First-principles data

Task: estimate the DFT-r2SCAN result for V2Mo4N7 [P6_3mc].
Answer: net magnetic moment 0.00 μB/formula unit